Calculated properties

Task: estimate the DFT-LDA result for H$_3$Se$_2$ (P1) (pressurized to 2 GPa).
Answer: volume 13 Å³/atom